First-principles data

| Crystal | System | Method | Remark | Formation energy in charge state +2 [eV] | Formation energy in charge state +1 [eV] | Formation energy in charge state 0 [eV] |
|---|---|---|---|---|---|---|
| amorphous SiO2 | interstitial Zn, mean over sites, Fermi level at the valence band's top, against hcp Zn | r2SCAN meta-GGA | the same calculation in HSE06 failed its lab check; a learned potential made the glass | -2.95 | -0.99 | 1.61 |